Calculated properties

Within DFT-r2SCAN, rhombohedral YMg2Pd4In (R-3m) is found to have a Vzz at the In nucleus of -3.71 ×10²¹ V/m², an EFG asymmetry (In) of 0.00, an In quadrupolar coupling magnitude of 69.2 MHz and a highest ν_NQR(In) of 11.5 MHz.
tetragonal Y3Zn2 (P4/mmm) was studied in DFT-r2SCAN, where its average interband ε₂ between 800 and 2500 nm equals 27.
La2MnZnC (P4/mmm) was studied in DFT-r2SCAN, where its modulus of elasticity in shear equals 41.6 GPa, its Young's modulus equals 104 GPa, its Poisson's ratio (μ) equals 0.25, its mass density equals 6.10 g/cm3, its bulk modulus equals 70.0 GPa and its elastic anisotropy (universal index) equals 0.87.
Within DFT-r2SCAN, the (10-10) surface of Ti4GeN3 (P63/mmc) is found to have an electron work function of 3.12 eV.
Within DFT-r2SCAN, monoclinic Sr2LuNbO6 (P2_1/c) is found to have an rms displacement of Nb along the a axis at 298 K of 0.057 Å, a root mean square displacement (RMSD) of Nb along the crystallographic b axis at 298 K of 0.057 Å, a u_rms,∥c(Nb, 298 K) of 0.057 Å, an rms displacement of O along the a axis at 298 K of 0.088 Å, a root mean square displacement (RMSD) of O along the crystallographic b axis at 298 K of 0.092 Å and a u_rms,∥c(O, 298 K) of 0.090 Å.
BL BaPSe3 was studied in r2SCAN+rVV10 (remark: this method failed a lab check: work of separation), where its separation work equals 0.332 J m⁻².
tetragonal Y2ScAl2 (P4/mbm) was studied in DFT-r2SCAN, where its Vzz at the Y nucleus equals 3.72 ×10²¹ V/m², its EFG asymmetry (Y) equals 0.71, its Vzz at the Sc nucleus equals 3.30 ×10²¹ V/m², its EFG asymmetry (Sc) equals 0.00, its Sc quadrupolar coupling magnitude equals 17.5 MHz and its highest ν_NQR(Sc) equals 3.76 MHz.
hexagonal CaNi4Cu (P-6m2) was studied in r2SCAN+SOC, where its spin part of the magnetisation equals 0.25 T.
Within r2SCAN+rVV10, hexagonal Sr5Bi3 (P6_3/mcm) is found to have a computed E_gap of 0.00 eV.
Within r2SCAN+D3(BJ), monoclinic CuAlTe2 (Pm) (remark: without LO-TO splitting) is found to have a highest optical phonon frequency at Γ of 352 cm⁻¹.
In experiments on SiO2 (amorphous, fused quartz glass), the density is 2.2 g/cm³ (293 K). Within r2SCAN+U+rVV10, rhombohedral SiO2 (R-3m) is found to have a mass density of 2.30 g/cm3.
Within DFT-r2SCAN, HfGa3 (Pm-3m) is found to have a density of states at the Fermi level of 0.33 per eV per atom.